Crystal & Symmetry & Functional & Result \\
\hline
ordered Cs$_{0.25}$Na$_{0.75}$F & Pm$\bar{3}$m & DFT (PBE) & volume of the unit cell 151.0 Å³; number of atoms in the cell 8 \\
RuV$_4$TaO$_{12}$ & Cmmm & PET-OMat-S (machine-learned potential) & volume of the unit cell (Z = 2) 388.7 Å³ \\
BiMg$_2$O$_4$ & C2/m & r2SCAN meta-GGA & volume of the unit cell 359.2 Å³; number of atoms in the cell 28 \\
CoZnO2 & Cm & rigid-ion Morse (force field) & volume of the unit cell 94.60 Å³; number of formula units Z 2 \\
2H-WSe2 & P63/mmc & GFN1-xTB (tight binding) & volume of the unit cell (6 atoms) 113.1 Å³; volume per atom 18.85 Å³ \\
Ti$_2$Nb$_3$CrN$_6$ & P3m1 & DFT (PBEsol) & volume of the unit cell (Z = 1) 117.1 Å³; volume per atom 9.755 Å³ \\
MgAg$_8$ & I4/mmm & r2SCAN meta-GGA & volume of the unit cell 312.3 Å³; number of formula units Z 2; volume per atom 17.35 Å³ \\
PdIn$_3$Zn$_4$ & P4/mmm & r2SCAN+D3(BJ)-ATM+SOC & volume of the unit cell 145.7 Å³; number of formula units Z 1; volume per atom 18.21 Å³ \\